DFT results

## R-3m RbLuS2 (0001)/Pnnm Bi2O2S (021)
r2SCAN+rVV10 results
work of separation: 0.631 J/m²
shortest distance across: 2.91 Å
interface dipole: -2.27 eV

## Sr4PtAg3 (space group Pmm2, No. 25)
r2SCAN results
resistivity times mean free path along worst axis: 33.6 ×10⁻¹⁶ Ω m²

## Hf3Al3N (space group Fd-3m)
r2SCAN results
bulk modulus: 153 GPa

## Pd3P2S8 (space group P-3m1, No. 164), neutral vacancy on the phosphorus sublattice (VP), P-rich
r2SCAN+rVV10 results
remark: ends as S on P's site beside a vacancy of S
unrelaxed formation energy: 6.27 eV
change of net moment: 1 μB

## Co2B6O9F3(NO3) (space group R-3, No. 148)
r2SCAN+U+rVV10 results
bulk modulus: 88 GPa

## C12H9F6N4P (space group P21, No. 4)
r2SCAN+rVV10 results
nearest neighbours (C–H): 1.08 Å
nearest neighbours (C–N): 1.15 Å
nearest neighbours (C–C): 1.36 Å
nearest neighbours (P–F): 1.61 Å

## InAl2N3 (space group P3m1, No. 156), uniaxial strain ε = -2% along [0001]
PBEsol results
lowest optical phonon at the zone centre (negative if imaginary): 104.4 cm⁻¹
mean lattice thermal conductivity at 300 K: 76.22 W/(m K)
lattice thermal conductivity across the c axis at 300 K: 95.14 W/(m K)
lattice thermal conductivity along the c axis at 300 K: 38.40 W/(m K)
mean lattice thermal conductivity at 300 K with a single isotope of each element: 76.67 W/(m K)

## LiSr2ReN4(1 0 -1) surface (space group P21/m, No. 11), top layer Li, then Sr, from the bulk band edges
r2SCAN results
surface ionization energy: 3.08 eV

## Ba2Sc8Ir5Pd3(0 0 1) surface (space group I4/mmm, No. 139)
PBEsol results
work function: 2.36 eV

## Nb15V (space group Cmmm, No. 65)
SOGGA results
density of states within about 0.4 eV of the Fermi level: 1.440 states/eV per atom

## NiBiAs (space group P21/c, No. 14)
r2SCAN results
interband ε2 (3 eV): 20
interband ε2 (5 eV): 7.2

## BaCaCr2O8 (space group P-3m1)
r2SCAN results
shear modulus: 18.1 GPa
Young's modulus: 48.9 GPa
Poisson ratio: 0.35
density: 3.27 g/cm³
hydrostatic bulk modulus: 55.0 GPa
universal anisotropy index: 2.0

## Yb4Mg3H14 (space group P-62m, No. 189)
r2SCAN + SOC results
remark: The undoped crystal's own electrons and holes change the coefficient by 10 μV/K or more up to 10¹⁹ per cm³ at 300 K, up to 10²¹ at 600 K and up to 10²¹ at 900 K, and the second set's often at heavier doping and lower temperature too. Those values, of which some even have their sign reversed, hang on the gap, and on giving electrons and holes the same relaxation time. r2SCAN usually makes a gap too narrow. HSE06 gives these bands a gap of 1.83 eV; The holes are so heavy that they may hop rather than move in bands, which the calculation assumes
undoped conductivity over relaxation time (a, 300 K): 0.012 ×10¹⁸ per Ω m s
undoped conductivity over relaxation time (a, 600 K): 1.4 ×10¹⁸ per Ω m s
undoped conductivity over relaxation time (a, 900 K): 7.2 ×10¹⁸ per Ω m s
undoped conductivity over relaxation time (c, 300 K): 0.025 ×10¹⁸ per Ω m s
undoped conductivity over relaxation time (c, 600 K): 2.6 ×10¹⁸ per Ω m s
undoped conductivity over relaxation time (c, 900 K): 11 ×10¹⁸ per Ω m s

## P63/mmc WSe2(0001) on Fm-3m Rb2O(111)
r2SCAN+rVV10 results
work of separation: 0.342 J/m²
shortest distance across: 3.42 Å
interface dipole: 2.45 eV

## Ca6SnO8 (space group Fm-3m, No. 225), antimony substituting for tin (SbSn), at the chemical potential limit most favorable to the defect
r2SCAN with HSE06 band edges results
formation energy with Fermi level at valence band top (charge +1): -3.62 eV
formation energy with Fermi level at valence band top (charge -1): 4.97 eV

## Y2IrSi2 (space group C2/m), (20-1) surface, ending in Y over YSi
r2SCAN results
surface energy: 1.09 J/m²